Ca₂MgAu₄Al₃ (space group P4̄m2) by r²SCAN → Ca 3d partial density of states at the Fermi level per eV per Ca atom 0.54, Au 5d partial density of states at the Fermi level per eV per Au atom 0.095, Al 3p partial density of states at the Fermi level per eV per Al atom 0.72
La₃Ag₂Sn₄ (space group C2/m) by r²SCAN → lightness in the CIE L*a*b* color space 75, a* value 1, b* (CIELAB color) 4, chroma C* 4
NdCu₄Al₈ (space group I4/mmm) by r²SCAN → mean Bader effective charge QB of Nd 1.21 e, mean Bader effective charge QB of Cu -1.38 e, mean Bader effective charge QB of Al 0.54 e
Nb₆Co₁₆Si₇ (space group Fm3̄m) by r²SCAN (remark: without LO-TO splitting) → highest optical phonon frequency at Γ 484 cm-1
HgZnSeS (space group Cc), +1.2% axial strain in the [010] direction by HSE06 → lowest optical-branch frequency at the BZ center (negative for an imaginary mode) 37.13 cm-1
Rb₂CmBr₆ (space group P3̄m1) by r²SCAN+rVV10 → formation energy per atom -1.7 eV per atom
Ba₄BiTeSBr (space group I4̄m2) by r²SCAN → ρ 5.070 g/cm3, mean nearest-neighbour (NN) spacing 3.337 Å, lattice constant a 6.893 Å, length of lattice vector c 13.76 Å, average nearest-neighbor distance at the 6-coordinate Ba site 3.447 Å
palmierite (K₂Pb(SO₄)₂), H in an interstitial position by r²SCAN with HSE06 band edges → (+1/-1) CTL above the VBM 4.17 eV, (+1/-1) CTL below the CBM 1.89 eV